Compound, Space group, Theory, Result
HfMoN2, "P-6m2, no. 187", PBEsol, cell volume (8 atoms) 86.27 Å³; volume per atom 10.78 Å³
Pb5ZnGa6S15, "Ama2, no. 40", r2SCAN, cell volume (Z = 4) 2554 Å³; volume per atom 23.65 Å³
AcZn2VN4, "I-42m, no. 121", PBEsol, cell volume (Z = 2) 207.3 Å³
Co5Rh, "Cm, no. 8", PBEsol, cell volume (Z = 2) 132.5 Å³
Pb3ZrHf2O9, "Cmmm, no. 65", SevenNet-0 (machine-learned potential), cell volume 437.6 Å³; number of formula units Z 2
K6Na3Al3H4F14, "Immm, no. 71", r2SCAN, cell volume 791.4 Å³; number of formula units Z 2
ordered ScIn0.5Ga0.5S3, "P-6m2, no. 187", PBE, cell volume (10 atoms) 224.0 Å³; volume per atom 22.40 Å³
CrPt4Ga2, "P2/m, no. 10", r2SCAN, cell volume 206.6 Å³; number of formula units Z 2
TiW2Nb3C3, R3, PBEsol, cell volume (hexagonal axes) 352.2 Å³; number of formula units Z 3
Bi2CoFeO6, "P2/c, no. 13", r2SCAN+U, cell volume 281.6 Å³; number of atoms in the cell 20
LiTlF2, P4/nmm, r2SCAN, cell volume 116.5 Å³; number of formula units Z 2; volume per atom 14.56 Å³
TaGe, "F-43m, no. 216", PET-OMat-S (machine-learned potential), cell volume (8 atoms) 199.5 Å³; volume per atom 24.94 Å³